1. Zn4PdCa2Ge3 (P-4m2, #115): r2SCAN heat of formation -0.46 eV per atom
2. Tl3AgMn2Cl9 (P-3m1): HSE06 size of the largest magnetic moment inside any manganese atomic sphere 4.28 Bohr magnetons, size of the largest magnetic moment inside any silver atomic sphere 0.17 Bohr magnetons